Calculated properties

| formula | space group | functional | result |
|---|---|---|---|
| cubic thallium tantalum sulfide Tl3TaS4 | I-43m | r2SCAN | lowest ω_opt(Γ) (< 0 if imaginary) 25.51 1/cm |
| NbRhPd2 | I4/mmm | r2SCAN | 4d orbital population per Nb atom (occupied states) 4.0; occupied Nb 4d band centre relative to E_F -3.06 eV; 4d orbital population per Rh atom (occupied states) 8.3; occupied Rh 4d band centre relative to E_F -2.58 eV; 4d orbital population per Pd atom (occupied states) 9.2; occupied Pd 4d band centre relative to E_F -3.37 eV |